DFT results

Calculations on rhombohedral FeTiI6 (R3, #146) with DFT (LDA) yield a volume of the conventional unit cell (hexagonal axes) of 745.8 Å³ and a number of atoms in the cell of 24.
Calculations on rock-salt CaO (Fm-3m) with DFT-PBEsol yield a volume of the conventional unit cell of 108.9 Å³, a number of atoms in the cell of 8 and a volume per atom of 13.62 Å³.
With HISS, we obtain for tetragonal PtPd2Nb (I4/mmm, #139) a volume of the conventional unit cell of 121.2 Å³, a number of atoms in the cell of 8 and a volume per atom of 15.15 Å³.
Calculations on Ag5Au2Te4 (C2/m) with r2SCAN+rVV10 yield a volume of the conventional unit cell of 568.0 Å³, a number of formula units Z of 2 and a volume per atom of 25.82 Å³.